Simulation summary

Calculations on Li8CdTl3 (space group Cm, no. 8) with r2SCAN meta-GGA yield an E_hull of 11 meV per atom, a cohesive energy of the solid of 1.92 eV/atom, a DOS at the Fermi level of 0.32 per eV per atom, a Sommerfeld constant without mass enhancement of 9.0 mJ/(mol K²), a ρ of 5.77 g/cm3 and an energy of formation including the spin-orbit interaction of -0.289 eV/atom.

Calculations on Y3Pd4Sn4 (space group Immm, no. 71) with r2SCAN meta-GGA yield an E_hull of 28 meV per atom, a cohesive energy of the solid of 4.67 eV/atom, a DOS at the Fermi level of 0.62 per eV per atom, a Sommerfeld constant without mass enhancement of 16.1 mJ/(mol K²), a ρ of 8.15 g/cm3 and an energy of formation including the spin-orbit interaction of -0.871 eV/atom.

Calculations on Pd3PtAu4 (space group I4/mmm) with r2SCAN meta-GGA yield an E_hull of 43 meV per atom, a cohesive energy of the solid of 4.01 eV/atom, a DOS at the Fermi level of 0.52 per eV per atom, a Sommerfeld constant without mass enhancement of 9.84 mJ/(mol K²), a ρ of 16.69 g/cm3 and an energy of formation including the spin-orbit interaction of -0.064 eV/atom.

With r2SCAN meta-GGA, we obtain for Ca3Zn2Ga2 (space group Pbcm, no. 57) an E_hull of 37 meV per atom, a cohesive energy of the solid of 2.53 eV/atom, a DOS at the Fermi level of 0.36 per eV per atom, a Sommerfeld constant without mass enhancement of 5.95 mJ/(mol K²) and a ρ of 3.96 g/cm3.